Cr$_5$Al$_2$C$_3$ [R$\bar{3}$m, no. 166]
functional: r2SCAN
unit cell volume (hexagonal axes, Z = 3): 325.2 Å³

CdSb-type zinc monoarsenide
functional: PBEsol
unit cell volume (16 atoms): 304.2 Å³
volume per atom: 19.01 Å³

Ta$_3$V$_3$In$_2$ [I4mm, no. 107]
functional: SOGGA
unit cell volume: 266.3 Å³
number of formula units Z: 2

Al$_4$Se$_3$Po$_2$ [C2/m, no. 12]
functional: LDA
unit cell volume: 410.6 Å³
number of formula units Z: 2
volume per atom: 22.81 Å³

Ag$_2$CdGeSe$_3$Te [Cm, no. 8]
functional: PBEsol
unit cell volume (Z = 2): 431.3 Å³
volume per atom: 26.95 Å³

CoPd$_3$ [P4/mmm, no. 123]
functional: CHGNet 0.3.0 (machine-learned potential)
unit cell volume (Z = 1): 57.52 Å³

NaUI6 [C2]
functional: r²SCAN+U
unit cell volume: 727.7 Å³
number of atoms in the cell: 16

skippenite (Bi2Se2Te) [R-3m]
functional: r²SCAN+D3(BJ)
unit cell volume (hexagonal axes, Z = 3): 462.4 Å³
volume per atom: 30.83 Å³